DFT results

monoclinic VTaC₂(100) surface (C2/m), slab thickness = 19.4 Å | HSE06 | work function 3.91 eV
In₂Ga₄Te₃S₃, Sb at the Te position (SbTe) (next to 1 Ga and 2 In) in a sheet, x_Sb = 11.1% | PBEsol (remark: doubtful) | work function 5.23 eV
stumpflite (PtSb), (0001) facet, terminated by Sb over Pt | r²SCAN | work function 4.65 eV
LaNi2Al5 (Immm), (011) surface, ending in half a plane of La over Al | r²SCAN | work function 3.24 eV